DFT results

formula  symmetry  system  method  remark  result
Ge<sub>0.17</sub>Sb<sub>0.18</sub>Te<sub>0.65</sub> glass  -  -  r²SCAN+D3  a learned potential made the glass  energy of formation (E<sub>form</sub>) 0.015 eV per atom
SrRh<sub>2</sub>P<sub>2</sub>(103) surface  I4/mmm  outermost layer Rh, subsurface P  DFT (r2SCAN)  -  mean of the two principal surface stresses (tension positive) 0.4 N/m
YCI  C2/m  -  r²SCAN, from the optical spectrum  -  free-carrier plasma frequency ω<sub>p</sub> 2.92 eV
Mg<sub>4</sub>SiS<sub>6</sub>(100) surface  Cc  -  DFT (r2SCAN)  -  surface energy σ 0.5 J/m^2
Ge/GaAs<sub>1−x</sub>Sb<sub>x</sub> (x = 0.5) heterojunction on In<sub>0.25</sub>Ga<sub>0.75</sub>As(110)  -  -  HSE06 with spin–orbit coupling  this method failed a lab check: barrier for electrons  conduction band step from Ge to GaAs<sub>0.5</sub>Sb<sub>0.5</sub> 0.385 eV
LaIrIn<sub>5</sub>  P4/mmm  -  PBEsol with spin–orbit coupling  -  Eliashberg coupling constant λ 0.27; percentage of the electron-phonon coupling constant λ from the three lowest branches 25 %; superconducting transition temperature 0.00 K; anisotropic superconducting transition temperature 0.00 K; phonon-enhanced Sommerfeld coefficient 7.3 mJ/(K² mol of formula units); electronic density of states N(E<sub>F</sub>) for both spin directions 0.35 per eV per atom
Ta<sub>4</sub>FeZn  P4/mcc  -  DFT (r2SCAN)  -  ω<sub>p</sub> 2.04 eV; r.m.s. Fermi speed 1.83 ×10⁵ m/s; resistivity–mean free path product (ρλ) 24.0 ×10⁻¹⁶ Ω m²; lowest plasma frequency ω<sub>p</sub> 1.93 eV; maximum plasma frequency 2.09 eV; electrical resistivity times electron mean free path (ρ·λ) for transport along the best axis 22.6 ×10⁻¹⁶ Ω m²
C2/m BiSe2(100) on F-43m BAs(110)  -  -  r²SCAN+rVV10  -  separation work 1.31 J/m^2; minimum atom–atom distance between film and substrate 2.04 Å
Mg<sub>4</sub>Pd<sub>15</sub>Zn  P4/mmm  -  DFT (r2SCAN)  -  reflectance at a wavelength of 450 nm 61 %; reflectance at a wavelength of 550 nm 59 %; reflectance at a wavelength of 633 nm 58 %; reflectance at a wavelength of 650 nm 59 %
Li<sub>2</sub>CaSiO<sub>4</sub>  I-42m  -  DFT (r2SCAN)  signs depend on the cell's orientation  bare electronic contribution to r<sub>63</sub> 0.21 pm/V; bare electronic contribution to r<sub>41</sub> 0.21 pm/V
cubic SrTiO<sub>3</sub>(100)/SiC(100) (F-43m) heterojunction, lattice match 2  -  -  r²SCAN+rVV10 with HSE06 band edges  -  valence band step from SiC to SrTiO<sub>3</sub> -1.96 eV; conduction band step from SiC to SrTiO<sub>3</sub> -0.847 eV
Rb<sub>2</sub>Be(SO<sub>4</sub>)<sub>2</sub>·2H<sub>2</sub>O  P2<sub>1</sub>/c  -  DFT (r2SCAN)  -  C<sub>11</sub> 51.2 GPa; C<sub>12</sub> 24.3 GPa; C<sub>13</sub> 12.1 GPa; C<sub>22</sub> 52.1 GPa; C<sub>23</sub> 12.6 GPa; C<sub>33</sub> 54.7 GPa